Computed values

r2SCAN+rVV10 predicts that C$_8$H$_{13}$NO$_3$S [P2$_1$] has a mean atoms-in-molecules (AIM) charge on C of 0.14 e, a mean atoms-in-molecules (AIM) charge on H of 0.03 e, a mean atoms-in-molecules (AIM) charge on O of -1.33 e, a mean atoms-in-molecules (AIM) charge on N of -1.35 e and a mean atoms-in-molecules (AIM) charge on S of 3.77 e.
DFT (r2SCAN) predicts that ScCoSi$_2$ [Pnma] has a mean atoms-in-molecules (AIM) charge on Sc of 1.52 e, a mean atoms-in-molecules (AIM) charge on Co of -0.76 e and a mean atoms-in-molecules (AIM) charge on Si of -0.38 e.
DFT (r2SCAN) predicts that alpha-CaAlF$_5$ has a mean atoms-in-molecules (AIM) charge on Ca of 1.71 e, a mean atoms-in-molecules (AIM) charge on Al of 2.64 e and a mean atoms-in-molecules (AIM) charge on F of -0.87 e.
DFT (r2SCAN) predicts that AuSn$_2$ [I4/mcm] has a mean atoms-in-molecules (AIM) charge on Au of -0.82 e and a mean atoms-in-molecules (AIM) charge on Sn of 0.41 e.